First-principles data

1. rhombohedral Ba2GeIr3O12 in R-3m: HSE06 calculated Eg 0.00 eV
2. monoclinic Lu6In3PN2 in C2/m: PBEsol mean atomic volume 20.3 Å³/atom
3. Ca3NiTiO6 in R-3c, at 300 K: r²SCAN+U 3rd-order/2nd-order force ratio in percent for thermal displacements with classical statistics 15, percentage contribution of four-phonon processes to the scattering of heat-carrying phonons 8, Wigner coherence term as a percentage of total κL 33
4. monoclinic Zr8Co2Zn in C2/m: r2SCAN mean atomic volume 20.1 Å³/atom
5. triclinic CrOBrCl3 in P1: HSE06 (remark: doubtful: a missing or small moment may come from starting with too little spin, or none) calculated Eg^dir 0.560 eV
6. tetragonal Fe2Co3 in I4/mmm: Meep, on r²SCAN dense-line contrast of the mask 94.7 %, two-pitch best-focus delta of the mask 12.4 nm
7. Rb4GeSiO6 in Cm: r²SCAN + spin-orbit coupling VB spin splitting 1 meV, CB spin splitting 0.00 meV
8. CsTiO6Cl in P312: MACE-MPA-0 (machine-learned potential) (remark: without LO-TO splitting) top zone-centre optical mode 627 cm^-1
9. orthorhombic Bi2GeO5 in Pnma: r2SCAN static dielectric constant 39.0
10. orthorhombic InGa2As3 in C222: r2SCAN crystallographic density Dx 5.395 g/cm^3, average nearest-neighbor distance 2.493 Å, a-axis lattice constant 5.810 Å, b-axis lattice constant 17.42 Å, unit-cell edge length c 5.827 Å, mean As-site bond distance (CN = 4) 2.520 Å
11. monoclinic RbCuMoCl6 in C2: r²SCAN+U+rVV10 Néel point 35 K, MFA critical temperature Tc 146 K, θCW -79 K, magnon bandwidth 77 meV, maximum spin wave speed c_max 8.6 km/s
12. rhombohedral Ba8Rh3Ag in R-3m: r²SCAN+rVV10 energy of exfoliation 29.0 meV/Å², exfoliation energy per atom 175 meV per atom, Fermi-level DOS of the isolated layer 0.50 per eV per atom, work function of the layer 2.23 eV, single-layer thickness (outermost atoms, center to center) 3.26 Å
13. hexagonal Li2CuAs in P63/mmc: r2SCAN plasma energy ħω_p 2.06 eV, root-mean-square Fermi velocity 5.57 ×10⁵ m/s, figure of merit ρ0λ 67.4 ×10⁻¹⁶ Ω m², lowest free-carrier plasma energy 1.46 eV, ħω_p (max) 2.30 eV, resistivity × MFP along the best axis 52.0 ×10⁻¹⁶ Ω m²
14. orthorhombic SiSb2 in Pbam: HSE06 calculated Eg (direct) 0.90 eV, calculated band gap with SOC 0.80 eV, calculated Eg^dir (with SOC) 0.90 eV
15. MgZn2S3 in Imm2: r²SCAN+rVV10 crystallographic density Dx 3.41 g/cm^3, energy relative to competing phases 31 meV per atom, crystal binding energy relative to isolated atoms 3.59 eV per atom
16. monoclinic CuZnSi2O6 in C2/c: r²SCAN+U magnetic moment 0.00 Bohr magnetons per atom